DFT-r2SCAN run on NbNi2B2 (I4/mmm) finished: orbital-resolved DOS at EF for Nb 4d (eV⁻¹ per Nb atom) = 0.68, orbital-resolved DOS at EF for Ni 3d (eV⁻¹ per Ni atom) = 0.52, orbital-resolved DOS at EF for B 2p (eV⁻¹ per B atom) = 0.15
DFT-r2SCAN run on OsNd2NaO6 (P21/c) finished: spacing between the uppermost valence band and the next one of like spin = 0.04 eV